First-principles data

Nb4GaO8 (No. 216); PBEsol; unit cell volume: 610.9 Å³; number of formula units Z: 4; volume per atom: 11.75 Å³
Y5Mn3Sb8 (No. 166); PBEsol; unit cell volume (hexagonal axes, 48 atoms): 1230 Å³
BaSr5O6 (No. 12); HSE06; volume of the unit cell: 428.7 Å³; number of atoms in the cell: 24
CuAg3Al3 (R3); PET-MAD-S 1.6 (machine-learned potential); volume of the unit cell (hexagonal axes): 328.7 Å³; number of formula units Z: 3
TbZrSb (No. 139); r2SCAN; unit cell volume (12 atoms): 305.2 Å³
Li2AgCl (Cmcm); GAM; cell volume V (Z = 4): 315.6 Å³; volume per atom: 19.73 Å³
Mo2Re2S7Te (No. 6); rVV10; cell volume: 231.6 Å³; number of atoms in the cell: 12
CuSeS (No. 198); r2SCAN; unit cell volume: 211.9 Å³; number of formula units Z: 4; volume per atom: 17.66 Å³
MgZn5CdTe7 (No. 8); PBEsol; unit cell volume (Z = 2): 825.1 Å³
Ga2Al2Sb3P (No. 156); PET-OMAD-S (machine-learned potential); volume of the unit cell (8 atoms): 211.4 Å³
Sr2Mo2CP2 (No. 12); r2SCAN; volume of the unit cell: 282.1 Å³; number of atoms in the cell: 14; volume per atom: 20.15 Å³
H2CoO2 (No. 8); PBEsol; unit cell volume: 145.1 Å³; number of atoms in the cell: 20
NbVMoO8 (Cm); r2SCAN; cell volume: 297.0 Å³; number of formula units Z: 2; volume per atom: 13.50 Å³
GeP2O6F2 (No. 147); rev-vdW-DF2; volume of the conventional unit cell (Z = 1): 133.9 Å³
MgFeHfVO6 (No. 146); r²SCAN+U; unit cell volume (hexagonal axes): 323.1 Å³; number of atoms in the cell: 30
InTiO2 (No. 12); r2SCAN; unit cell volume (Z = 2): 114.5 Å³
Tc3Ni (P63/mmc); r2SCAN; unit cell volume: 105.4 Å³; number of atoms in the cell: 8; volume per atom: 13.17 Å³
diamond cubic tin; r2SCAN; volume of the unit cell: 282.9 Å³; number of atoms in the cell: 8
In3GaNAs3 (No. 160); PET-MAD-S 1.6 (machine-learned potential); unit cell volume (hexagonal axes, 24 atoms): 576.3 Å³
InTiIrO5 (No. 9); r²SCAN+U; volume of the conventional unit cell (32 atoms): 371.8 Å³
SrAg2Sn3 (No. 191); HSEsol; unit cell volume: 152.4 Å³; number of atoms in the cell: 6; volume per atom: 25.40 Å³
SeO2 (Ama2); r²SCAN+D4; cell volume (12 atoms): 169.7 Å³; volume per atom: 14.14 Å³
AuSb7Te16F48 (P1); r²SCAN+rVV10; unit-cell volume (Z = 1): 1278 Å³
CePdSb (No. 194); r2SCAN; cell volume V (6 atoms): 149.2 Å³